Computed values

We ran PBE on orthorhombic BaSrHf2O6 (Amm2) (remark: doubtful) and found that its unit cell volume is 289.1 Å³ and its number of formula units Z is 2. When monoclinic RbBaBiF6 (Cm) is calculated with r2SCAN+U, the unit cell volume is 335.7 Å³ and the number of atoms in the cell is 18.